r²SCAN gives trigonal Al2GaY3 (P-3m1) an imaginary part of the interband dielectric function at 0.5 eV of 3.9, an imaginary part of the interband dielectric function at 0.75 eV of 9.0, an imaginary part of the interband dielectric function at 1 eV of 15, an imaginary part of the interband dielectric function at 1.25 eV of 33, an imaginary part of the interband dielectric function at 1.5 eV of 43 and an imaginary part of the interband dielectric function at 2 eV of 30.
r²SCAN gives Ba3Ga2Si3 (Cmcm) an imaginary part of the interband dielectric function at 0.5 eV of 23, an imaginary part of the interband dielectric function at 0.75 eV of 19, an imaginary part of the interband dielectric function at 1 eV of 14, an imaginary part of the interband dielectric function at 1.25 eV of 14, an imaginary part of the interband dielectric function at 1.5 eV of 14 and an imaginary part of the interband dielectric function at 2 eV of 17.
r²SCAN gives ScRh5Al4 (P4/mmm) an imaginary part of the interband dielectric function at 0.5 eV of 41, an imaginary part of the interband dielectric function at 0.75 eV of 35, an imaginary part of the interband dielectric function at 1 eV of 30, an imaginary part of the interband dielectric function at 1.25 eV of 25, an imaginary part of the interband dielectric function at 1.5 eV of 19 and an imaginary part of the interband dielectric function at 2 eV of 15.
r²SCAN predicts that tetragonal Au6MgCa (P4/mmm) has an imaginary part of the interband dielectric function at 0.5 eV of 73, an imaginary part of the interband dielectric function at 0.75 eV of 34, an imaginary part of the interband dielectric function at 1 eV of 25, an imaginary part of the interband dielectric function at 1.25 eV of 19, an imaginary part of the interband dielectric function at 1.5 eV of 12 and an imaginary part of the interband dielectric function at 2 eV of 6.8.